Simulation summary

Q: What does r²SCAN give for V5Zn (Cmmm, No. 65)?
A: The resistivity–mean free path product along the worst axis is 24.2 ×10⁻¹⁶ Ω m².

Task: estimate the r²SCAN result for Ca2Zn15In2 (R-3m, No. 166).
Answer: resistivity–mean free path product along the worst axis 21.1 ×10⁻¹⁶ Ω m²

Q: What does r²SCAN give for Sc6PtGa2 (Immm)?
A: The resistivity–mean free path product along the worst axis is 91.2 ×10⁻¹⁶ Ω m² and the spin polarization of the current is -15 %.

Task: estimate the r²SCAN result for Ti3Nb2Si4 (P21/c).
Answer: resistivity–mean free path product along the worst axis 52.5 ×10⁻¹⁶ Ω m²

Task: estimate the r²SCAN result for Pd15CuBi4 (P4/mmm).
Answer: resistivity–mean free path product along the worst axis 61.2 ×10⁻¹⁶ Ω m²

Q: What does r²SCAN give for BaAu5Sn2 (Immm, No. 71)?
A: The resistivity–mean free path product along the worst axis is 22.1 ×10⁻¹⁶ Ω m².

Task: estimate the r²SCAN result for Pd14CuSi (Amm2, No. 38).
Answer: resistivity–mean free path product along the worst axis 18.6 ×10⁻¹⁶ Ω m²

Q: What does r²SCAN give for Pd12Cu6Sb (R-3, No. 148)?
A: The resistivity–mean free path product along the worst axis is 16.3 ×10⁻¹⁶ Ω m².

Task: estimate the r²SCAN result for alpha-NbPd3.
Answer: resistivity–mean free path product along the worst axis 19.6 ×10⁻¹⁶ Ω m²

Task: estimate the r²SCAN result for La2Ni2Al (Immm).
Answer: resistivity–mean free path product along the worst axis 16.9 ×10⁻¹⁶ Ω m²

Q: What does r²SCAN give for Cu5Ge2S7 (Cc, No. 9)?
A: The resistivity–mean free path product along the worst axis is 51.9 ×10⁻¹⁶ Ω m².

Task: estimate the r²SCAN result for Sc6RuPt5 (Cmmm).
Answer: resistivity–mean free path product along the worst axis 12.0 ×10⁻¹⁶ Ω m²